Calculated properties

CoPdSn [P4/nmm] (double counting: fixed, bands: pbesol, kelvin: 600) was studied in PBEsol+DMFT at 600 K with a fixed double counting, where its minimum of the magnetic-ion character at the VBM and at the CBM (DMFT, 0 if gapless or if the gap is set by a wide band) equals 0.00 %.

Within r²SCAN, rhombohedral PdPtAgAu [No. 160] is found to have an average QTAIM atomic volume of Pd of 15.1 Å^3, an average QTAIM atomic volume of Pt of 17.1 Å^3, an average QTAIM atomic volume of Ag of 15.1 Å^3 and an average QTAIM atomic volume of Au of 17.3 Å^3.

triclinic Fe2P2O7 [No. 2] was studied in r2SCAN+U, where its n-type DOS effective mass equals 15 mₑ, its electron effective density of states (Nc) at room temperature equals 1.4e+21 per cm³, its energy offset of the next same-spin conduction band equals 0.00 eV, its m*_DOS,h equals 25 mₑ, its Nv at room temperature equals 3.1e+21 per cm³ and its separation of the two highest valence bands in the VBM spin channel equals 0.03 eV.

Within r²SCAN, monoclinic MnCu3Zn6 [No. 11] is found to have a cell volume per atom of 13.1 Å³ per atom.

Within r²SCAN, orthorhombic TiCuZnSn [No. 47] is found to have a reflectance at a wavelength of 450 nm of 43 %, a reflectance at a wavelength of 550 nm of 48 %, a reflectance at a wavelength of 633 nm of 48 % and a reflectance at a wavelength of 650 nm of 48 %.

Within r²SCAN, TiSi deposited on Si(111), with segregated N is found to have an interfacial energy σ of 1.06 J/m2.

Within r2SCAN+rVV10 shifted to the HSE06 gap, rhombohedral KSmTe2 [No. 166] (remark: 4f levels left out) is found to have a calculated absorption onset energy minus bandgap of 0.91 eV, a direct optical absorption onset E_onset at 10 μm⁻¹ of 2.88 eV, a direct optical absorption coefficient α at λ = 589 nm of 0.00 per μm and an ideal PCE at 0.5 μm absorber thickness (direct transitions only) of 4.6 %.

A neutral vacancy on the Hf sublattice (site 2 of 4) in a sheet of Hf4ZrSTe9 (30 atoms/cell) was studied in PBEsol (remark: doubtful: the cell, or its vacuum, may be too small for this result), where its avg. 1NN radial relaxation around the defect (+ outward, − inward) equals 0.026 Å and its max. displacement of host atoms equals 0.599 Å.

Within r2SCAN with spin–orbit coupling, triclinic C18H22N2O10 [No. 2] is found to have a valence-band spin-splitting energy of 0.00 meV, a VB spin-splitting coefficient α of 0.00 eV Å, a spin splitting of the conduction band of 0.00 meV and a spin-splitting coefficient α for conduction electrons of 0.00 eV Å.

C30H25BBr3N6Tl [R3] was studied in r2SCAN+rVV10, where its heat of formation equals -0.01 eV atom⁻¹.

Within r²SCAN, monoclinic TlAc(SeO4)2 [No. 12] is found to have a minimum Se–O interatomic distance of 1.61 Å, a minimum Ac–O interatomic distance of 2.53 Å and a minimum Tl–O interatomic distance of 2.88 Å.

A neutral vacancy on the N sublattice (next to 6 Ta) in trigonal TaNbN [No. 164] (24-atom host supercell, chemical potentials taken from the elemental phases) was studied in PET-MAD-S 1.6 (machine-learned potential), where its formation energy E_f equals 2.92 eV.